Calculated properties

Sr-Ni-In compound SrNiIn₆ (#123) by r²SCAN -> elastic stiffness C11 87.7 GPa, elastic stiffness C12 30.0 GPa, elastic stiffness C13 43.9 GPa, elastic stiffness C33 83.8 GPa, elastic stiffness C44 25.7 GPa, elastic stiffness C66 29.2 GPa
Na₆OTe₂ (#225) by r²SCAN -> ε_elec from r2SCAN 4.77
Cd₃CaO₄ (cadmium calcium oxide) (#65), +0.5% biaxial strain in the (001) plane by HSE06 -> theoretical band gap E_g 1.55 eV
La-Rh-Ir-Pt compound La₆RhIr₂Pt (#146) by r²SCAN -> G 18.5 GPa, modulus of elasticity 49.4 GPa, negative ratio of transverse to axial strain 0.33, ρ 8.28 g cm⁻³, bulk modulus (K) 49.1 GPa, universal anisotropy index A^U 0.13
Ta₂RuGe₂ (tantalum ruthenium germanide) (#127) by r²SCAN -> volume 15.9 Å³ per atom
KMgPO₄·H₂O (#31) by r²SCAN -> upper-bound estimate of the polarization reversal barrier E_b 307 meV atom⁻¹, upper bound to the double-well depth of the polar distortion 164 meV atom⁻¹, intrinsic coercive field E_c (upper bound) 341 MV/cm, energy difference ΔE (non-polar reference minus polar structure) 164 meV atom⁻¹
Pb₄CdS₃Se₂ (#107), (100)-oriented surface, 8.4 Å film by LDA (remark: doubtful: it includes the strain energy of another functional's geometry) -> specific surface energy 0.40 J m-2
OsSbTe (P21/c) by r²SCAN -> Os-projected ⟨ω_ph⟩ 152 cm^-1, Sb-projected ⟨ω_ph⟩ 155 cm^-1, Te-projected ⟨ω_ph⟩ 166 cm^-1
TiAuAl2 (P4/mmm) by r²SCAN -> compression modulus 137 GPa
Ag₂V₂O₇ (silver vanadium oxide) (#12) by r²SCAN (remark: With all its spins parallel, the crystal lies 29 meV per spin above this order in r2SCAN, which is far less than in the model. So its spins don't follow the model, and none of these values can be relied on) -> critical temperature for antiferromagnetic order 97 K, magnetic transition temperature from mean-field theory (MFT) 234 K, Curie-Weiss temperature θ_CW -224 K, spin-wave bandwidth 188 meV, highest magnon speed 100 km/s, lowest spin-wave speed c_min 18 km/s
amorphous O₀.₅₅₅₆Na₀.₂₂₂₂Si₀.₂₂₂₂, Cr-for-Si substitution by HSE06 (remark: this method missed its lab check; a learned potential made the glass; HSE06 spreads holes too much in silica) -> SD of vertical charge transition level from E_VBM across defect sites (q: +1 → 0) 0.64 eV, SD of vertical charge transition level from E_VBM across defect sites (q: -1 → 0) 0.61 eV, SD of vertical charge transition level from E_VBM across defect sites (q: -2 → -1) 0.59 eV
EuBi₂O₄Cl (#123) by r²SCAN -> G 37.5 GPa, modulus of elasticity 96.3 GPa, negative ratio of transverse to axial strain 0.28, ρ 8.13 g cm⁻³, bulk modulus (K) 67.3 GPa, universal anisotropy index A^U 2.0
In₂PAs (#156) by r²SCAN (remark: without LO-TO splitting) -> maximum zone-center phonon frequency (no LO-TO splitting) 327 cm^-1
RbNaMoF₆ (rubidium sodium molybdenum fluoride) (#163) by r²SCAN+U -> formation energy relative to the convex hull 31 meV atom⁻¹, ρ 3.15 g cm⁻³
L12 TiIr₃ by r²SCAN (remark: without LO-TO splitting) -> maximum zone-center phonon frequency (no LO-TO splitting) 209 cm^-1
Mn₃WO₆ (manganese tungsten oxide) (#148), elements: metals by r²SCAN+U -> formation energy of the most stable exchange antisite pair 1.98 eV